DFT results

When ReTh₂Te (No. 166) is calculated with r2SCAN+rVV10, the total magnetic moment is 0.00 μB per formula unit.
When OsNaBr₆ (No. 15) is calculated with r2SCAN+rVV10, the total magnetic moment is 0.00 μB per formula unit.